DFT results

* NiS2 in P63mc: PBEsol+DMFT Sommerfeld constant 2.844 mJ/(mol K²)
* VTe4(100) surface in No. 124, 6.4 Å thick layer: PBEsol+DMFT Sommerfeld constant 13.810 mJ/(mol K²)
* 1T-PdSe2: PBEsol+DMFT Sommerfeld constant 3.096 mJ/(mol K²)
* Ni2CuAuSe8 in C2/m: PBEsol+DMFT Sommerfeld constant 15.35 mJ/(mol K²)
* Hf3Ru2Pd in No. 123: PBEsol+DMFT Sommerfeld constant 9.228 mJ/(mol K²)
* monoclinic VTe2, atomically thin sheet, layer number N = 1: PBEsol+DMFT Sommerfeld constant 27.027 mJ/(mol K²)
* Mn5Pt in No. 65: PBEsol+DMFT Sommerfeld constant 72.30 mJ/(mol K²)
* MoPt2 in No. 71, -1% strain applied along the [010] axis: PBEsol+DMFT Sommerfeld constant 4.830 mJ/(mol K²)